Q: What does DFT (r2SCAN) give for ScPtGa (space group #62)?
A: The volume of the conventional unit cell is 206.9 Å³ and the number of atoms in the cell is 12.

Q: What does Stillinger-Weber (force field) give for Zn6TeS2Se3 (space group #5)?
A: The volume of the conventional unit cell (24 atoms) is 547.7 Å³ and the volume per atom is 22.82 Å³.

Task: estimate the DFT (PBEsol) result for Zr3TiO8 (space group #121).
Answer: volume of the conventional unit cell (24 atoms) 262.2 Å³ and volume per atom 10.92 Å³

Q: What does DFT (PBEsol) give for SrMgTi2SnO8 (space group #8)?
A: The volume of the conventional unit cell (26 atoms) is 325.9 Å³ and the volume per atom is 12.53 Å³.

Task: estimate the hybrid DFT (HSE06) result for Mg4Pd6SbAs (space group #12).
Answer: volume of the conventional unit cell 386.2 Å³ and number of formula units Z 2

Task: estimate the N12 result for SnO2 (space group #4) (remark: doubtful: this method may have relaxed the cell to another structure than the given one).
Answer: volume of the conventional unit cell 288.5 Å³, number of atoms in the cell 12 and volume per atom 24.04 Å³

Task: estimate the DFT (r2SCAN) result for ScZr6N8 (space group #225).
Answer: volume of the conventional unit cell (Z = 4) 748.2 Å³

Q: What does DFT (r2SCAN) give for FrScTe2 (space group #194)?
A: The volume of the conventional unit cell (8 atoms) is 296.4 Å³ and the volume per atom is 37.05 Å³.